Sr16Co7PdMo8O48 in P-1 by r2SCAN+U -> density 5.75 g/cm3
Bi2ZnAgNi in P1, #1 by r2SCAN+rVV10 -> density 9.48 g/cm3, energy relative to the most stable decomposition products 54 meV atom⁻¹
Hg4Zr3Sc2B8 in R-3m, #166 by r²SCAN -> density 8.89 g/cm3, cohesion energy 5.26 eV atom⁻¹, D(E_F) 0.208 per eV per atom
SnCuO3 in R-3, #148 by r²SCAN -> density 6.763 g/cm3, avg. NN distance r_NN 2.046 angstrom, unit-cell parameter a 5.298 angstrom, cell length c 13.95 angstrom, ⟨d_NN⟩ (Cu site, 6-fold coordination) 2.124 angstrom
Sn3PtLa2 in Imm2, #44 by r²SCAN -> density 8.120 g/cm3, avg. NN distance r_NN 2.885 angstrom, unit-cell parameter a 4.498 angstrom, cell parameter along the b axis 4.606 angstrom, cell length c 16.36 angstrom, ⟨d_NN⟩ (Sn site, 3-fold coordination) 2.718 angstrom
GaAu5Ca in I-4m2, #119 by r²SCAN (remark: elastically unstable) -> density 13.6 g/cm3
Zr7N8 in P-1, #2 by r²SCAN -> density 6.57 g/cm3, energy relative to the most stable decomposition products 3 meV atom⁻¹, cohesion energy 7.09 eV atom⁻¹, D(E_F) 0.23 per eV per atom
Ru2BaB2 in I4/mmm, #139 by r²SCAN -> density 6.63 g/cm3, cohesion energy 5.77 eV atom⁻¹, D(E_F) 0.478 per eV per atom
ZrTiVMn3 in R3m by r²SCAN -> density 6.27 g/cm3, energy relative to the most stable decomposition products 0 meV atom⁻¹, cohesion energy 4.29 eV atom⁻¹, D(E_F) 0.54 per eV per atom
amorphous Ge22Si11Te67 by a learned potential -> density 4.970 g/cm3, number density 28.626 atoms/nm³, ⟨CN⟩ 2.716
anti-Th3P4-type Yb4As3 by r2SCAN+rVV10 -> density 9.26 g/cm3 [lab value: density 8.977 g/cm³ (anti-Th3P4 type, X-ray diffraction)]
MgBeGe2As4 in I-4 by r²SCAN -> density 4.475 g/cm3, avg. NN distance r_NN 2.368 angstrom, unit-cell parameter a 5.635 angstrom, cell length c 11.18 angstrom, ⟨d_NN⟩ (Ge site, 4-fold coordination) 2.448 angstrom
Zn2Ni2CoP2S2 in R-3m, #166 by r2SCAN+rVV10 -> density 5.21 g/cm3, energy relative to the most stable decomposition products 83 meV atom⁻¹, cohesion energy 4.14 eV atom⁻¹, D(E_F) 0.26 per eV per atom
MnRbP in P4/nmm, #129 by r2SCAN+rVV10 -> density 3.94 g/cm3, energy relative to the most stable decomposition products -106 meV atom⁻¹, cohesion energy 3.27 eV atom⁻¹
Laves phase Fe3U2Ge by r²SCAN -> density 12.7 g/cm3
FeWB4 in P-6m2, #187 by r²SCAN -> density 8.97 g/cm3
RuAsTe in P21/c, #14 by r²SCAN -> density 8.45 g/cm3, energy relative to the most stable decomposition products 135 meV atom⁻¹, cohesion energy 4.15 eV atom⁻¹ [lab value: density 8.58 g/cm³ (arsenopyrite type, 298 K, X-ray density)]
a-Ge26Se37S37 by a learned potential -> density 3.113 g/cm3, number density 31.266 atoms/nm³, ⟨CN⟩ 2.527
CSb7 in Fmmm by r2SCAN+rVV10 -> density 6.61 g/cm3, energy relative to the most stable decomposition products 280 meV atom⁻¹, cohesion energy 3.13 eV atom⁻¹, D(E_F) 0.35 per eV per atom
HgO in I4/mmm, #139 by r²SCAN -> density 12.54 g/cm3, energy relative to the most stable decomposition products 163 meV atom⁻¹, cohesion energy 1.89 eV atom⁻¹, D(E_F) 0.22 per eV per atom [lab value: HgO (Pnma): cohesive energy 400 kJ/mol (heats of formation); HgO (montroydite, Pnma): density 11.21 g/cm³ (298 K, X-ray density)]
amorphous Ge44Te32Se24 by r2SCAN+rVV10 (remark: a learned potential made the glass) -> density 5.14 g/cm3
a-Sn8Ge24Te68 by r2SCAN+rVV10 (remark: a learned potential made the glass) -> density 5.547 g/cm3, Young's modulus of elasticity 22.239 GPa, CN_avg 2.727, mean bond length ⟨d⟩ 2.755 angstrom, ΔE_f 0.022 eV atom⁻¹
FeCo4 in I4/m by r²SCAN -> density 8.70 g/cm3, cohesion energy 4.78 eV atom⁻¹, D(E_F) 0.72 per eV per atom
SnGa4Sb2Te in I-42m, #121 by r2SCAN+rVV10 -> density 5.51 g/cm3, energy relative to the most stable decomposition products 21 meV atom⁻¹, cohesion energy 3.15 eV atom⁻¹
KTcO5As in Pna21, #33 by r²SCAN -> density 4.07 g/cm3, energy relative to the most stable decomposition products -27 meV atom⁻¹, cohesion energy 4.73 eV atom⁻¹
Mo2V5Pd2N6 in P3m1, #156 by r2SCAN+rVV10 -> density 8.28 g/cm3, energy relative to the most stable decomposition products 25 meV atom⁻¹, cohesion energy 5.99 eV atom⁻¹, D(E_F) 0.37 per eV per atom
Sr3ZrSe5 in C2/m by r2SCAN+rVV10 -> density 4.80 g/cm3, energy relative to the most stable decomposition products 59 meV atom⁻¹, cohesion energy 4.87 eV atom⁻¹, D(E_F) 0.12 per eV per atom
Be2SiS4 in I-4, #82 by r²SCAN -> density 2.44 g/cm3, energy relative to the most stable decomposition products 56 meV atom⁻¹, cohesion energy 4.41 eV atom⁻¹
AgCu4Er in F-43m, #216 by r²SCAN -> density 10.07 g/cm3, energy relative to the most stable decomposition products -47 meV atom⁻¹, D(E_F) 0.57 per eV per atom
Au2Ta4C3 in P-3m1, #164 by r²SCAN -> density 15.77 g/cm3, energy relative to the most stable decomposition products 1 meV atom⁻¹, cohesion energy 7.35 eV atom⁻¹, D(E_F) 0.24 per eV per atom
HfPtAg2O5 in P-1, #2 by r²SCAN -> density 9.60 g/cm3, cohesion energy 5.02 eV atom⁻¹
ZrGa2 in I41/amd by BEEF-vdW -> density 7.01 g/cm3, energy relative to the most stable decomposition products -6 meV atom⁻¹, D(E_F) 0.38 per eV per atom